Q: What does r2SCAN meta-GGA give for the cesium titanium sulfide Cs3TiS3 (No. 12)?
A: The unit-cell volume (28 atoms) is 1002 Å³.

Q: What does GFN1-xTB (tight binding) give for Ga2AlP3 (P3m1)?
A: The unit-cell volume (6 atoms) is 132.7 Å³.